Calculated properties

V₅IrPt₄ (P4/mmm)
functional: r2SCAN
V 3d partial density of states at the Fermi level per eV per V atom: 0.93
Ir 5d partial density of states at the Fermi level per eV per Ir atom: 0.37
Pt 5d partial density of states at the Fermi level per eV per Pt atom: 0.19

Cu₂HgSnS₃Te (Cm)
functional: PBEsol
E_form: -0.26 eV per atom

Ag2WS4 (I-42m)
functional: LDA
lowest ω_opt(Γ) (< 0 if imaginary): 53.57 1/cm

Mg₅HgSSe₅ (R3)
functional: HSE06
average volume per atom: 26.1 Å³ per atom

YbPtGe (Pnma)
functional: r2SCAN
remark: metallic, and in good metals electrons carry most of the heat
ratio of bulk modulus to shear modulus: 2.51
P-wave velocity V_P: 3.70 km/s
shear wave velocity: 1.89 km/s
mean sound velocity v_m: 2.12 km/s
Debye temperature θ_D: 236 K
κ_min: 0.58 W/(m K)

β-trisilicon tetranitride, interstitial potassium diffusion, charge state +1
functional: RPA+ on r²SCAN's orbitals
remark: this method missed its lab check
migration energy barrier in the [0 0 1] direction: 0.09 eV

Ga₃N₂P(112̄0) surface (P3m1), 10.2 Å slab
functional: LDA
computed band gap: 0.22 eV

Co4Pt20BP3 (P4/mmm)
functional: r2SCAN
average volume per atom: 14.6 Å³ per atom

EuPtH₆ (R3̄m)
functional: r2SCAN
Eu 5d partial density of states at the Fermi level per eV per Eu atom: 0.005
Eu 4f partial density of states at the Fermi level per eV per Eu atom: 0.29
Pt 5d partial density of states at the Fermi level per eV per Pt atom: 0.003
H 1s partial density of states at the Fermi level per eV per H atom: 0.001

BaHgSe2 (Pmc21), Mn on Hg's site, site 2b at 0.5 0.14 0.51, in the growth that favours it most
functional: r²SCAN+rVV10 with HSE06 band edges
energy of formation for net charge -1 with the electron chemical potential at the VBM: 1.94 eV

GdBi₂O₄F (P4/mmm)
functional: r2SCAN
energy above the ground-state hull: 40 meV atom⁻¹
E_coh per atom: 4.91 eV per atom
mass density: 8.69 g/cm³
formation energy with SOC: -2.194 eV per atom

Cu3Mo2O8(OH)2 (P-1)
functional: r²SCAN+U
remark: without scattering by spins
κ_L along a at 300 K (BTE, r2SCAN+U): 2.22 W/(m K)
r2SCAN+U phonon thermal conductivity in the b direction at 300 K from the Boltzmann transport equation: 2.10 W/(m K)
r²SCAN+U Boltzmann transport lattice thermal conductivity κ_lat along [001] at 300 K: 2.59 W/(m K)
phonon thermal conductivity κ_ph in the direction where it is highest, from the Boltzmann equation with r2SCAN+U at 300 K: 2.76 W/(m K)
r2SCAN+U BTE mean phonon thermal conductivity at 300 K neglecting phonon-isotope scattering: 2.27 W/(m K)

BaSn₂F₆ (C2/c), valence-band holes
functional: r²SCAN + spin-orbit coupling
thermopower S with 1e+18 carriers/cm³ at 300 K: 690 μV K⁻¹
thermopower S with 1e+19 carriers/cm³ at 300 K: 492 μV K⁻¹
thermopower S with 1e+20 carriers/cm³ at 300 K: 295 μV K⁻¹
thermopower S with 1e+21 carriers/cm³ at 300 K: 113 μV K⁻¹

Be₂Hf₇O₁₆ (Fm3̄m)
functional: r2SCAN
shear modulus G: 97 GPa
E-modulus: 249 GPa

YIrSi (P4/nmm)
functional: r2SCAN
spectral reflectance R(λ) at 450 nm: 46 %
spectral reflectance R(λ) at 550 nm: 44 %
spectral reflectance R(λ) at 633 nm: 48 %
spectral reflectance R(λ) at 650 nm: 47 %

Tl₂AsHS₄ (P1)
functional: r²SCAN + spin-orbit coupling
spin splitting ΔE_VB: 17 meV
spin splitting of the conduction band: 220 meV